When IrPdSe6 (space group P-1) is calculated with r²SCAN+rVV10, the nearest neighbours (Se–Se) is 2.31 Å, the nearest neighbours (Pd–Se) is 2.43 Å and the nearest neighbours (Ir–Se) is 2.46 Å. We ran r²SCAN on B2Cu3Pt8 (space group C2/m) and found that its plasma frequency is 4.83 eV, its rms Fermi velocity is 5.58 ×10⁵ m/s, its resistivity times mean free path is 12.5 ×10⁻¹⁶ Ω m², its lowest plasma frequency is 4.09 eV, its highest plasma frequency is 5.27 eV and its resistivity times mean free path along best axis is 10.5 ×10⁻¹⁶ Ω m². We ran r²SCAN on Ac2Fe2Ge2C (space group C2/m) and found that its calculated band gap is 0.00 eV. When electrons in Y2CH2 (space group P-3m1) is calculated with HSE06 with spin–orbit coupling, the Seebeck coefficient at 300 K (doping 1e+18 per cm³) is -32 μV/K, the Seebeck coefficient at 300 K (doping 1e+19 per cm³) is -35 μV/K, the Seebeck coefficient at 300 K (doping 1e+20 per cm³) is -47 μV/K and the Seebeck coefficient at 300 K (doping 1e+21 per cm³) is -39 μV/K. We ran r²SCAN on Bi8INi8S (space group P4) and found that its states at Fermi level with spin-orbit coupling is 0.55 per eV per atom. When GdLuO3 (space group P-3m1) (2 + 2 superlattice) is calculated with r²SCANh, the magnetic moment is 1.40 μB per atom. When BaAu2O4(112) (I41/a) grown on zinc sulfide (110) (F-43m) is calculated with r²SCAN+rVV10 with HSE06 band edges, the valence offset (film less substrate) is -0.34 eV and the conduction offset (film less substrate) is -0.74 eV. We ran r²SCAN on Ba3Ge16Rh4 (space group I4/mmm) and found that its colour CIELAB (L*) is 78, its colour CIELAB (a*) is 2, its colour CIELAB (b*) is -1 and its colour CIELAB (C*) is 2. We ran r²SCAN+U and HSE06 on Cr2FeS3Se (space group Cm) (remark: signs depend on the cell's orientation) and found that its piezoelectric strain coefficient (d31) is 0.9 pC/N, its piezoelectric strain coefficient (d32) is 0.2 pC/N, its piezoelectric strain coefficient (d33) is -0.8 pC/N and its piezoelectric strain coefficient (d35) is -0.5 pC/N. When Ce2Cs3Se6Tl (space group C2/m) is calculated with r²SCAN+rVV10, the formation energy is -1.60 eV per atom. When Heusler MnRu2Si (space group Fm-3m) is calculated with r²SCAN, the rms displacement along one axis at 298 K (Ru) is 0.055 Å, the rms displacement along one axis at 298 K (Mn) is 0.056 Å and the rms displacement along one axis at 298 K (Si) is 0.065 Å. When the copper(111)–α-silicon nitride-type silicon nitride (0001) interface is calculated with r²SCAN+rVV10 with HSE06 band edges, the electron barrier is 3.97 eV. We ran PET-OMat-S (machine-learned potential) on Bi2Sn2Te5 (space group Cm) and found that its shear modulus (Hill average) is 14.38 GPa, its Young's modulus (Hill average) is 36.27 GPa, its Poisson's ratio (Hill average) is 0.262, its longitudinal speed of sound in a polycrystal is 2.608 km/s, its transverse speed of sound in a polycrystal is 1.482 km/s and its elastic Debye temperature is 147.9 K. When C15H12BrClN2O3 (space group Cc) is calculated with r²SCAN+rVV10, the electrons per atom (filled shells, N 2p) is 3.3, the band centre from the valence band top (filled shells, N 2p) is -5.47 eV, the electrons per atom (filled shells, Br 4p) is 5.0, the band centre from the valence band top (filled shells, Br 4p) is -2.63 eV, the electrons per atom (filled shells, Cl 3p) is 5.1 and the band centre from the valence band top (filled shells, Cl 3p) is -3.26 eV. We ran r²SCAN+U on CrIrLaO6 (space group P-31c) and found that its energy above hull is 58 meV/atom, its density is 6.73 g/cm³ and its formation energy with spin-orbit coupling is -2.175 eV/atom. When Ca2Ga (space group Pnma) is calculated with r²SCAN, the field gradient Vzz (Ga) is 7.35 ×10²¹ V/m², the field gradient's asymmetry (Ga) is 0.56, the quadrupole coupling size (Ga) is 30.4 MHz and the highest NQR line (Ga) is 16.0 MHz.